1. CsNb4Br11 (Pmma): r2SCAN+rVV10 unit cell volume 866.9 Å³, number of formula units Z 2
2. PbSnS2 (P21/m): vdW-DF2 unit cell volume (Z = 2) 235.2 Å³
3. InSBr (R3m): HSE06+D3 unit cell volume (hexagonal axes, 9 atoms) 255.0 Å³
4. ordered Si2.5Ge0.5C2 (R3m): r2SCAN+rVV10 (remark: doubtful: the cells may differ in a second way, such as a distortion that only some of them made, so their differences needn't come from the stated change) volume of the conventional unit cell (hexagonal axes, 30 atoms) 383.0 Å³
5. V3Mn3Pb2 (P-6m2): PBEsol unit cell volume 118.7 Å³, number of atoms in the cell 8, volume per atom 14.84 Å³
6. Y5Ru4Ni (P4/mmm): r2SCAN+rVV10 cell volume 192.1 Å³, number of atoms in the cell 10
7. NdMoO4 (C2/c): HSE06 conventional cell volume 314.6 Å³, number of formula units Z 4
8. ZnCd3SSe2Te (Cm): PBEsol unit cell volume 431.8 Å³, number of formula units Z 2
9. Cu2ZnIn2S5 (C2221): HSE06 unit-cell volume (40 atoms) 848.4 Å³, volume per atom 21.21 Å³
10. SnGe2O6 (C2/c): r2SCAN volume of the unit cell 478.4 Å³, number of formula units Z 4, volume per atom 13.29 Å³
11. HfNbCSi (P4/mmm): PBE volume of the unit cell (4 atoms) 60.38 Å³
12. Ta27S50 (P1): r2SCAN cell volume (77 atoms) 1481 Å³